Calculated properties

With DFT (r2SCAN), we obtain for Rh₂Co (space group P4/nmm, No. 129) a principal EFG component Vzz at the Co site of 1.66 ×10²¹ V/m², a η of the EFG at Co of 0.00, an absolute value of eQV_zz/h at the cobalt nucleus of 16.8 MHz and a highest Co NQR frequency of 3.61 MHz. Calculations on TiAl3-type Ga₃Nb with DFT (r2SCAN) yield a shear modulus G of 98 GPa and a Young's modulus of elasticity of 238 GPa. Calculations on Hf2NbMn3 (space group P21/m) (wavelength: 633, thickness: 10) with DFT (r2SCAN) yield a red-green coordinate a* minus yellow-blue coordinate b* of 0.0. Calculations on K₂GeSe₃ (space group P1̄, No. 2) with DFT (r2SCAN) yield a theoretical bandgap of 2.08 eV.